Computed values

compound; space group; functional; calculated band gap [eV]
KZnGaP2; I-4m2; HSE06 hybrid DFT; 0.8